Calculated properties

* AlB2-type USi2: r2SCAN magnetic moment per formula unit 0.00 μB